DFT results

Mo3NbS3Se5 in No. 8, Te atom occupying a Se lattice site (Te_Se) (site 3 of 5), 1/10 substitution | rev-vdW-DF2 (remark: doubtful: it includes the strain energy of another functional's geometry) | substitution energy: 0.68 eV
Ba2YS3 in P-3m1 | r²SCAN+rVV10 | reflectance (450 nm): 11 % | reflectance (550 nm): 5 % | reflectance (633 nm): 2 % | reflectance (650 nm): 2 %
tungsten chromium silicide W2Cr3Si in No. 166 | DFT (r2SCAN) | nearest neighbours (Cr–Cr): 2.36 Å | nearest neighbours (Cr–Si): 2.42 Å | nearest neighbours (W–Si): 2.77 Å
AuAg2PS4 in No. 42 | r²SCAN + spin-orbit coupling | undoped conductivity over relaxation time (900 K): 0.0016 ×10¹⁸ per Ω m s
silver copper iron fluoride AgCuFeF6 in No. 15 | r²SCAN+U and HSE06 | highest polar longitudinal frequency: 577 cm-1
HfAuAl in F-43m | PET-OMat-S (machine-learned potential) | lowest optical phonon at the zone centre (negative if imaginary): 153.3 cm⁻¹
copper hafnium telluride Cu2HfTe3 in No. 12 | r²SCAN+rVV10 | energy of formation: -0.55 eV per atom
ScAlN2(010) [Pmc21] [wurtzite (10-10)]/ZnRh2O4(110) [Fd-3m] interface | r²SCAN+rVV10 with HSE06 band edges | valence offset (film less substrate): -0.05 eV | conduction offset (film less substrate): 1.22 eV
Al2IrRhFe2Ti2(100) surface in No. 115, terminated by TiFeIrAl over TiFeRhAl, from the bulk band edges | DFT (r2SCAN) | surface ionization energy: 4.55 eV
sodium vanadium oxide NaV3O7 in No. 5 | hybrid DFT (HSE06) | sizes of the largest moments within atomic spheres (V): 1.49 μB
GdRb3Si2O7 in No. 194 | hybrid DFT (HSE06) | computed band gap: 5.27 eV
Sc2Ni6Ga intermetallic in No. 12 | DFT (r2SCAN) (remark: metallic, and in good metals electrons carry most of the heat) | bulk over shear modulus: 3.09 | longitudinal sound speed: 5.58 km/s | transverse sound speed: 2.65 km/s | mean sound speed: 2.98 km/s | Debye temperature: 376 K | minimum lattice thermal conductivity: 1.1 W/(m K)
La4In5 intermetallic in No. 193 | DFT (r2SCAN) | absorption of a small sphere in water (400 to 700 nm): 23 μm²/μm³ | absorption of a small sphere in water (700 to 1350 nm): 4.3 μm²/μm³
platinum indium hydride Pt6In2H in No. 225 | DFT (r2SCAN) | colour CIELAB (L*): 87 | colour CIELAB (a*): -2 | colour CIELAB (b*): 8 | colour CIELAB (C*): 8
lithium nickel phosphide Li2NiP2 in No. 127 | DFT (r2SCAN) | absorption of a small sphere in water (400 to 700 nm): 5.8 μm²/μm³ | absorption of a small sphere in water (700 to 1350 nm): 12 μm²/μm³
2D heterostructure Sb2Te2Se/MoS2 | r²SCAN+rVV10 with HSE06 band edges (remark: this method failed a lab check: barrier for holes) | hole barrier from the lower sheet into the upper: -0.982 eV